First-principles data

CaVOSe2 [C2/m] by DFT-r2SCAN → single-axis rms displacement u_rms (Ca, 298 K) 0.095 angstrom, single-axis rms displacement u_rms (V, 298 K) 0.093 angstrom, single-axis rms displacement u_rms (O, 298 K) 0.086 angstrom, single-axis rms displacement u_rms (Se, 298 K) 0.089 angstrom